First-principles data

| Crystal | Symmetry | Functional | Remark | Result |
|---|---|---|---|---|
| magnesium zinc selenide (MgZnSe2) | P4/mmm | PBE | - | unit cell volume 80.64 Å³; number of formula units Z 1; volume per atom 20.16 Å³ |
| LuVCo4 intermetallic | F-43m | PBEsol | doubtful | unit cell volume 300.8 Å³; number of formula units Z 4 |
| gallium oxide | R-3 | r2SCAN | - | unit cell volume (hexagonal axes) 305.3 Å³; number of formula units Z 6 |
| RbLiAg2Cl4 | I222 | r2SCAN+rVV10 | - | unit cell volume 389.6 Å³; number of formula units Z 2 |
| Cs4AsH | Pmmm | HSE06 | - | unit cell volume (12 atoms) 768.6 Å³; volume per atom 64.05 Å³ |
| wurtz-stannite copper zinc silicon sulfide | - | revTPSS | - | unit cell volume 287.5 Å³; number of atoms in the cell 16; volume per atom 17.97 Å³ |
| HfB2O5 | P21/c | r2SCAN+D3 | - | unit cell volume (Z = 4) 269.8 Å³ |
| antimony tribromide | R3 | r2SCAN+D3 | - | unit cell volume (hexagonal axes, 48 atoms) 1731 Å³; volume per atom 36.07 Å³ |
| vacancy-ordered double perovskite cesium hexachlorostannate | - | AM05 | - | unit cell volume 1219 Å³; number of atoms in the cell 36 |
| In5PBi2Sb2 | C2/m | vdW-DF-cx | - | unit cell volume 558.4 Å³; number of atoms in the cell 20 |
| Rb5K4Pt2C4I5 | C2 | r2SCAN+rVV10 | - | unit cell volume 1478 Å³; number of formula units Z 2 |
| ZnAl2Se4 | I-4 | r2SCAN+rVV10 | - | unit cell volume 332.6 Å³; number of atoms in the cell 14 |
| thulium(III) telluride | Fddd | r2SCAN+rVV10 | - | unit cell volume (Z = 16) 2640 Å³ |
| Tl2PtBr5Cl | I4mm | SevenNet-0 (machine-learned potential) | - | unit cell volume (Z = 2) 565.3 Å³ |
| TiNb2Pt | Ama2 | optB88-vdW | - | unit cell volume (16 atoms) 271.1 Å³ |
| MgZn5S2Se4 | Cm | PET-OMAD-S (machine-learned potential) | - | unit cell volume 524.8 Å³; number of formula units Z 2 |
| manganese(II) bromide | P-3m1 | vdW-DF-cx | - | unit cell volume 78.66 Å³; number of formula units Z 1 |
| KLiCu2Te2 | P-3m1 | r2SCAN+rVV10 | - | unit cell volume 136.3 Å³; number of formula units Z 1; volume per atom 22.72 Å³ |
| Ba3Bi5 | Fdd2 | PBEsol | - | unit cell volume (Z = 8) 2404 Å³ |
| thorium mercury carbide (Th3HgC) | Pm-3m | r2SCAN | - | unit cell volume (Z = 1) 130.4 Å³ |
| NiPt3 intermetallic | Imm2 | r2SCAN | - | unit cell volume (8 atoms) 116.0 Å³ |
| V2SbO6 | P4_2/mnm | r2SCAN | - | unit cell volume 189.5 Å³; number of atoms in the cell 18; volume per atom 10.53 Å³ |
| NbTa7 intermetallic | P4/mmm | HSE06 | - | unit cell volume 144.6 Å³; number of formula units Z 1 |
| SiSe2F5 | C2/m | r2SCAN+D3(BJ) | - | unit cell volume (Z = 2) 250.4 Å³; volume per atom 15.65 Å³ |